DFT results

With DFT (PBEsol), we obtain for Co4W2NbZrTa4 (Amm2) (+0.75% biaxial strain parallel to (001)) a lowest q = 0 optical phonon frequency ν_opt (minus sign if imaginary) of 83.80 cm^-1.

Calculations on AuSi (Pnma) with DFT (PBEsol) yield a lowest q = 0 optical phonon frequency ν_opt (minus sign if imaginary) of 38.49 cm^-1.

With hybrid DFT (HSE06), we obtain for Ga2Na2TeSe3 (C2) a lowest q = 0 optical phonon frequency ν_opt (minus sign if imaginary) of 50.05 cm^-1.

With r²SCAN+D4, we obtain for C (Fd-3m) (-1.2% uniaxial strain along [111]) a lowest q = 0 optical phonon frequency ν_opt (minus sign if imaginary) of 1333 cm^-1, an average high-frequency dielectric constant of 5.756, an orientationally averaged refractive index in the long-wavelength limit of 2.399 and an optical anisotropy Δn (ne − no) of -0.030. When unstrained C (diamond, Fd-3m) is measured, the electronic permittivity is 5.67 (square of refractive index, optical refractive index) and the refractive index is 2.419 (298 K). When unstrained C (graphite, P63/mmc) is measured, the size of the birefringence is 0.5 (single crystal).

With DFT (PBEsol), we obtain for Ge2N2O (Imm2) ((100)-plane biaxial strain: +2%, cell clamped out of plane) a lowest q = 0 optical phonon frequency ν_opt (minus sign if imaginary) of 170.3 cm^-1, an average high-frequency dielectric constant of 4.132 and an orientationally averaged refractive index in the long-wavelength limit of 2.033. Measurements on Ge2N2O (phase not stated) find a refractive index of 1.8 (film, GeO2 layer nitrided by long ammonia anneal).

Calculations on MnFeNiGa (F-43m) with DFT (r2SCAN) yield a lowest q = 0 optical phonon frequency ν_opt (minus sign if imaginary) of 217.5 cm^-1.

Calculations on HgMg5Se4Te2 (P3m1) with DFT (PBEsol) yield a lowest q = 0 optical phonon frequency ν_opt (minus sign if imaginary) of 18.98 cm^-1.

Calculations on AgPdTi4 (Cmmm) with hybrid DFT (HSE06) yield a lowest q = 0 optical phonon frequency ν_opt (minus sign if imaginary) of -55.61 cm^-1.

Calculations on ZnCdSSe (P3m1) (-2.4% biaxial strain parallel to (0001)) with PET-MAD-S 1.6 (machine-learned potential) yield a lowest q = 0 optical phonon frequency ν_opt (minus sign if imaginary) of 25.06 cm^-1.

With rVV10, we obtain for InS (R-3m) a lowest q = 0 optical phonon frequency ν_opt (minus sign if imaginary) of 45.20 cm^-1.

Calculations on ZnCd5SSe5 (R3) (+1% biaxial strain parallel to (0001)) with Stillinger-Weber (force field) yield a lowest q = 0 optical phonon frequency ν_opt (minus sign if imaginary) of 77.75 cm^-1.

Calculations on Cu2Nb (I4/mmm) with hybrid DFT (HSE06) yield a lowest q = 0 optical phonon frequency ν_opt (minus sign if imaginary) of 152.7 cm^-1.

With DFT (r2SCAN), we obtain for Hg4SSeTe2 (P3m1) (same cell size and shape as Cd4SSeTe2) a lowest q = 0 optical phonon frequency ν_opt (minus sign if imaginary) of 12.85 cm^-1.

Calculations on OsNb11 (Immm) (under an applied pressure of 3 GPa) with MACE-MPA-0 (machine-learned potential) yield a lowest q = 0 optical phonon frequency ν_opt (minus sign if imaginary) of 112.6 cm^-1.

Calculations on rock-salt TiC (uniaxial [001] strain of -1.5%) with HSE03 yield a lowest q = 0 optical phonon frequency ν_opt (minus sign if imaginary) of 522.4 cm^-1.

Calculations on CaIn3 (Pm-3m) with PET-OMat-S (machine-learned potential) yield a lowest q = 0 optical phonon frequency ν_opt (minus sign if imaginary) of 74.81 cm^-1.